{"formula": "C11H13N3O8", "sg": "P-1", "xc": "r2SCAN+rVV10", "avg. Bader charge (C) [e]": 0.86, "avg. Bader charge (H) [e]": 0.33, "avg. Bader charge (O) [e]": -1.23, "avg. Bader charge (N) [e]": -1.30}
{"formula": "Cu2ZrSe3", "sg": "P2_1/m", "xc": "r2SCAN+rVV10", "electron effective mass [m0]": 0.67}
{"formula": "HfRh4Zn2Ge", "sg": "P4/mmm", "xc": "r2SCAN meta-GGA", "Ge 4s orbital occupancy per atom": 1.4, "centroid of the occupied Ge 4s PDOS (EF = 0) [eV]": -10.20, "Ge 4p orbital occupancy per atom": 3.0, "centroid of the occupied Ge 4p PDOS (EF = 0) [eV]": -4.76}
{"formula": "BaLuPd2P2", "sg": "P-3m1", "xc": "PET-OMat-S (machine-learned potential)", "atomic volume [Å³/atom]": 21.3}
{"formula": "SrNiSi2O6", "sg": "C2/c", "case": "600 K", "xc": "r2SCAN+U", "median mean free path of heat-carrying phonons [nm]": 9.6, "median velocity of the phonons responsible for heat conduction [km/s]": 3.3, "τ_median of heat-conducting phonons [ps]": 2.8}
{"formula": "Cs3Tl(SeO3)2", "sg": "P-3m1", "xc": "HSE06 hybrid DFT", "calculated minimum vertical gap between the valence and conduction bands [eV]": 4.02, "calculated fundamental gap including spin–orbit effects [eV]": 3.57, "calculated direct band gap with SOC [eV]": 3.57}
{"formula": "C13H3BBr6F2N2S", "sg": "P-1", "xc": "r2SCAN+rVV10", "N 2p orbital occupancy per atom": 3.5, "VBM-referenced center of mass of the occupied N 2p partial DOS [eV]": -6.19, "S 3p orbital occupancy per atom": 3.7, "VBM-referenced center of mass of the occupied S 3p partial DOS [eV]": -4.16, "Br 4p orbital occupancy per atom": 4.9, "VBM-referenced center of mass of the occupied Br 4p partial DOS [eV]": -3.08}
{"formula": "EuCd2Sb2", "sg": "P-3m1", "xc": "r2SCAN+rVV10", "shear modulus G [GPa]": 21.4, "modulus of elasticity in tension [GPa]": 55.6, "Poisson's ratio": 0.30, "ρ_calc [g/cm3]": 7.04, "B [GPa]": 45.4, "elastic anisotropy index Aᵁ": 0.40}
{"formula": "PrCo(CN)6", "sg": "P63/mmc", "xc": "r2SCAN meta-GGA", "minimum C–N interatomic distance [angstrom]": 1.16, "minimum Co–C interatomic distance [angstrom]": 1.87, "minimum Pr–N interatomic distance [angstrom]": 2.49}
{"formula": "Pb3EuI8", "sg": "R-3m", "xc": "r2SCAN+rVV10", "hull distance [meV per atom]": 3, "E_coh [eV/atom]": 2.95, "ρ_calc [g/cm3]": 5.80, "E_form (SOC) [eV/atom]": -0.939}
{"formula": "chalcopyrite LiInTe2", "case": "holes", "xc": "r2SCAN+SOC", "300 K Seebeck coefficient when doped to 1e+18 carriers per cubic centimeter [uV/K]": 472, "300 K Seebeck coefficient when doped to 1e+19 carriers per cubic centimeter [uV/K]": 285, "300 K Seebeck coefficient when doped to 1e+20 carriers per cubic centimeter [uV/K]": 132, "300 K Seebeck coefficient when doped to 1e+21 carriers per cubic centimeter [uV/K]": 40}
{"formula": "La3MgP2N6", "sg": "P-3m1", "xc": "r2SCAN meta-GGA", "ε′(633 nm)": 6.6, "ε2 at 633 nm": 0.99}
{"formula": "Hf2VCN2", "sg": "P3m1", "xc": "r2SCAN meta-GGA", "average DOS within approximately ±0.2 eV of the Fermi level [states/eV per atom]": 0.369}
{"formula": "orthorhombic Pd2Sn", "xc": "MS-B86bl", "average DOS within approximately ±0.4 eV of the Fermi level [states/eV per atom]": 0.345}
{"formula": "C18H18Br2N2O2", "sg": "P-1", "xc": "r2SCAN+rVV10", "N 2p orbital occupancy per atom": 3.7, "VBM-referenced center of mass of the occupied N 2p partial DOS [eV]": -5.83, "Br 4p orbital occupancy per atom": 5.0, "VBM-referenced center of mass of the occupied Br 4p partial DOS [eV]": -2.54}
{"formula": "BaPdBi2O6", "sg": "R3", "xc": "BEEF-vdW", "atomic volume [Å³/atom]": 17.2}